Calculated properties

[r2SCAN meta-GGA] rhombohedral Ta2Cr3Al (R-3m, #166): interband part of Im ε(ω) at a photon energy of 0.5 eV = 66, interband part of Im ε(ω) at a photon energy of 0.75 eV = 52, interband part of Im ε(ω) at a photon energy of 1 eV = 45, interband part of Im ε(ω) at a photon energy of 1.25 eV = 42, interband part of Im ε(ω) at a photon energy of 1.5 eV = 37, interband part of Im ε(ω) at a photon energy of 2 eV = 31
[r2SCAN meta-GGA] YFeBC (P4/nmm): ħω_p (intraband, unscreened) = 3.43 eV, minimum principal-axis bare plasma energy ħω_p,min = 3.25 eV, energy of the lowest plasmon mode = 18.34 eV, α_s (opaque sample) = 51 %, fraction of daylight transmitted by a 10-nm-thick film = 30 %, energy width ΔE of the hyperbolic window = 0.00 eV